At the DFT-r2SCAN level, the 121Sb Mössbauer spectrum of KZn4Sb3O12 (R3) shows a Sb Mössbauer isomer shift with respect to InSb of 7.79 mm/s, a nuclear quadrupole coupling constant of antimony of 2.19 mm/s, a V_zz(Sb) of -5.00 ×10²¹ V/m² and an asymmetry parameter of the electric field gradient at Sb of 0.78.
According to r2SCAN+rVV10, the 121Sb Mössbauer spectrum of Ba6Sb2PBr3 (C2/m) has a Sb Mössbauer isomer shift with respect to InSb of 1.17 mm/s, a nuclear quadrupole coupling constant of antimony of -2.37 mm/s, a V_zz(Sb) of 5.40 ×10²¹ V/m² and an asymmetry parameter of the electric field gradient at Sb of 0.02.